1. Pd<sub>4</sub>PtAu<sub>5</sub> (P-1): DFT-r2SCAN states at Fermi level with spin-orbit coupling 0.64 per eV per atom